| Compound | Symmetry | Method | Result |
|---|---|---|---|
| monoclinic MoP4 (molybdenum tetraphosphide) | C2/m | vdW-DF3-opt1 | volume of the conventional unit cell 162.9 Å³; number of formula units Z 2; volume per atom 16.29 Å³ |
| orthorhombic Mg2InPN4 | Pmn21 | PBEsol | unit cell volume 190.7 Å³; number of formula units Z 2 |
| cubic CsHgCl3 | Pm-3m | PBE | conventional cell volume (Z = 1) 157.6 Å³ |
| orthorhombic B3PAsSb | Imm2 | PBEsol | unit-cell volume 170.7 Å³; number of formula units Z 2 |
| ZrWMoO8 | R3 | r²SCAN | unit cell volume (hexagonal axes) 1489 Å³; number of formula units Z 9 |
| trigonal CdZn7S7Se | P3m1 | optB88-vdW | unit cell volume 343.4 Å³; number of formula units Z 1 |
| Pd3PtGe | Pm | PBEsol | conventional cell volume (5 atoms) 77.78 Å³ |
| Sc6Co2Ru3 | Immm | PBEsol | unit cell volume 366.8 Å³; number of formula units Z 2 |
| orthorhombic Cu3Co9O16 | C222 | r2SCAN+U | cell volume 519.1 Å³; number of atoms in the cell 56; volume per atom 9.270 Å³ |
| tetragonal La2AuAl7 | P4mm | HISS | cell volume V 209.0 Å³; number of formula units Z 1 |
| tetragonal Cd5SeTe4 | I-4m2 | Stillinger-Weber (force field) | unit cell volume 653.2 Å³; number of formula units Z 2 |
| orthorhombic ordered Mg0.4Hg0.6Te | Imm2 | RPBE | unit cell volume 730.7 Å³; number of atoms in the cell 20 |
| cubic Mg4TeSe3 | Pm-3m | HISS | unit cell volume 174.9 Å³; number of formula units Z 1; volume per atom 21.87 Å³ |
| trigonal LaScO3 (lanthanum scandium oxide) | P3m1 | MACE-MPA-0 (machine-learned potential) | volume of the conventional unit cell 71.29 Å³; number of formula units Z 1; volume per atom 14.26 Å³ |
| monoclinic NbW5CN5 | Pm | r²SCAN | volume of the unit cell (Z = 1) 123.9 Å³; volume per atom 10.32 Å³ |
| Au5AgZn4 | P4/mmm | PET-MAD-S 1.6 (machine-learned potential) | cell volume V (10 atoms) 160.5 Å³ |